Simulation summary

- chromium diarsenide (Pnn2): MN12-SX net moment per formula unit 0.00 μB
- LiTiCu4 intermetallic (F-43m): r2SCAN net moment per formula unit 0.00 μB
- sodium iron aluminum oxide (Na2FeAlO4) (Pc): PBE net moment per formula unit 0.00 μB
- SrAu2O4 (I41/a): r²SCAN+rVV10 net moment per formula unit 0.00 μB
- technetium silicide (TcSi) (Pm-3m): PBEsol net moment per formula unit 0.00 μB
- C26H26Cl4P2W (P-1): r²SCAN+rVV10 net moment per formula unit 2.00 μB
- magnesium ruthenium oxide (MgRuO4) (I41/a): TASK (remark: another spin order may be lower) net moment per formula unit 1.96 μB
- copper(III) fluoride (C2/m): LMBJ (remark: other calculations of this phase find no net moment) net moment per formula unit 2.0 μB
- MgPt4Cd2Zn intermetallic (P4/mmm): r2SCAN net moment per formula unit 0.00 μB
- In3Bi2OF13 (P-1): r²SCAN+rVV10 net moment per formula unit 0.00 μB
- SmAuIn intermetallic (P-62m): r2SCAN (remark: 4f moments left out) net moment per formula unit 0.00 μB
- lanthanum tantalum nitride (La3Ta4N3) (P4/nmm): r2SCAN net moment per formula unit 0.00 μB